Computed values

## Yb2Si2O7 [No. 12]
r2SCAN results
remark: the magnetic order is undecided
net magnetic moment: 0.00 μB per formula unit

## Zr3CN2 [No. 164]
r2SCAN results
net magnetic moment: 0.00 μB per formula unit